Simulation summary

Formula  Space group  System  Method  Remark  Result
AlScLa$_2$O$_6$  No. 14  lanthanum monovacancy (V$_{\mathrm{La}}$)  r2SCAN with HSE06 band edges  further charges may be stable  zero-phonon energy for electron capture at a centre of charge -2 4.57 eV; lattice relaxation energy for electron capture by the -2 charge state 1.24 eV; ⟨ħω⟩ (e⁻ capture, initial q = -2) 57 meV; lower limit on the Huang–Rhys factor for electron capture by a center of charge -2 21.7; classical barrier for electron capture by multiphonon emission at a center of charge -2 2.24 eV; emission peak energy for radiative electron capture in charge state -2 3.33 eV
orthorhombic InLaO$_3$  -  native oxygen interstitial (O$_{\mathrm{i}}$)  r2SCAN with HSE06 band edges  -  zero-phonon energy for electron capture at a centre of charge -1 2.30 eV; lattice relaxation energy for electron capture by the -1 charge state 1.80 eV; ⟨ħω⟩ (e⁻ capture, initial q = -1) 52 meV; lower limit on the Huang–Rhys factor for electron capture by a center of charge -1 34.5; classical barrier for electron capture by multiphonon emission at a center of charge -1 0.03 eV
ZnSe$_2$O$_5$  No. 60  hydrogen interstitial (H$_{\mathrm{i}}$)  r2SCAN with HSE06 band edges  -  no-phonon line energy for hole trapping by the defect in charge state -1 2.51 eV; Franck-Condon shift d$_{FC}$ for capture of a hole by a center of charge -1 0.96 eV; average phonon energy ⟨ħω⟩ for hole trapping at a defect of charge -1 55 meV; classical hole capture barrier (q = -1) 0.63 eV; E$_{em}$ (radiative h⁺ capture, initial charge -1) 1.55 eV; emission bandwidth at 300 K for hole capture by a center of charge -1 0.61 eV
Sb$_4$P$_6$Se$_{18}$  No. 14  substitutional nitrogen on the selenium site (N$_{\mathrm{Se}}$), on the 4e position, fractional coordinates 0.13, 0.15, 0.06  r2SCAN+rVV10 with HSE06 band edges  further charges may be stable  zero-phonon energy for electron capture at a centre of charge 0 1.83 eV; lattice relaxation energy for electron capture by the 0 charge state 0.47 eV; ⟨ħω⟩ (e⁻ capture, initial q = 0) 21 meV; lower limit on the Huang–Rhys factor for electron capture by a center of charge 0 22.4; classical barrier for electron capture by multiphonon emission at a center of charge 0 0.97 eV; emission peak energy for radiative electron capture in charge state 0 1.35 eV
Sr2TbAlSe5  Cmc21  Zr on Tb's site  r2SCAN+rVV10 with HSE06 band edges  further charges may be stable  no-phonon line energy for hole trapping by the defect in charge state 0 1.77 eV; Franck-Condon shift d$_{FC}$ for capture of a hole by a center of charge 0 0.34 eV; average phonon energy ⟨ħω⟩ for hole trapping at a defect of charge 0 22 meV; lower limit on the Huang–Rhys factor for hole capture by a center of charge 0 15.0; classical hole capture barrier (q = 0) 1.52 eV; E$_{em}$ (radiative h⁺ capture, initial charge 0) 1.43 eV
α-PbO2-type SnO$_2$  -  substitutional nitrogen on the oxygen site (N$_{\mathrm{O}}$)  r2SCAN with HSE06 band edges  -  no-phonon line energy for hole trapping by the defect in charge state -1 2.93 eV; Franck-Condon shift d$_{FC}$ for capture of a hole by a center of charge -1 1.01 eV; average phonon energy ⟨ħω⟩ for hole trapping at a defect of charge -1 51 meV; lower limit on the Huang–Rhys factor for hole capture by a center of charge -1 19.9; classical hole capture barrier (q = -1) 0.92 eV; E$_{em}$ (radiative h⁺ capture, initial charge -1) 1.93 eV
WO$_8$P$_2$  No. 12  substitutional tantalum on the tungsten site (Ta$_{\mathrm{W}}$)  r2SCAN+rVV10 with HSE06 band edges  -  zero-phonon energy for electron capture at a centre of charge 0 2.33 eV
AsBiIr2Ti2  #6  Bi monovacancy, position 1a, x/a = 0.49, y/b = 0, z/c = 0.01  r2SCAN with HSE06 band edges  -  zero-phonon energy for electron capture at a centre of charge 0 0.64 eV; lattice relaxation energy for electron capture by the 0 charge state 0.11 eV; ⟨ħω⟩ (e⁻ capture, initial q = 0) 23 meV; lower limit on the Huang–Rhys factor for electron capture by a center of charge 0 4.8; classical barrier for electron capture by multiphonon emission at a center of charge 0 0.62 eV; emission peak energy for radiative electron capture in charge state 0 0.52 eV